First-principles data

| Formula | Symmetry | Functional | Result |
|---|---|---|---|
| AgCu2AsSe4 | Pmn21 | DFT-PBEsol | cell volume (16 atoms) 354.5 Å³ |
| Pr10Mn3Sb3 | P-62m | DFT-PBE | unit-cell volume 492.8 Å³; number of atoms in the cell 16 |
| Zr3MoCo8 | R3m | DFT-r2SCAN | cell volume V (hexagonal axes) 490.3 Å³; number of atoms in the cell 36; volume per atom 13.62 Å³ |
| Tl2PdSe2 | Immm | r2SCAN+rVV10 | unit-cell volume 258.3 Å³; number of formula units Z 2 |
| VMnCo2 | P4/mmm | DFT-r2SCAN | unit cell volume 47.48 Å³; number of formula units Z 1; volume per atom 11.87 Å³ |
| VSi2 | Fddd | DFT-r2SCAN | conventional cell volume 300.2 Å³; number of atoms in the cell 24 |
| NaOsO3 | R-3c | DFT-HSE06 | cell volume V (hexagonal axes) 326.4 Å³; number of formula units Z 6; volume per atom 10.88 Å³ |
| Mg2Sc2Hf | I4/mmm | DFT-r2SCAN | cell volume V 231.2 Å³; number of formula units Z 2 |
| RbMgSb | P4/nmm | DFT-r2SCAN | cell volume (Z = 2) 205.0 Å³ |
| MgFeGe | P-62m | DFT-PBEsol | volume of the unit cell 136.1 Å³; number of formula units Z 3 |
| kotulskite (PdTe) | P63/mmc | DFT-PBE | unit cell volume 88.13 Å³; number of atoms in the cell 4; volume per atom 22.03 Å³ |
| ReCl3 | R-3m | vdW-DF3-opt2 | unit-cell volume (hexagonal axes, Z = 18) 1820 Å³ |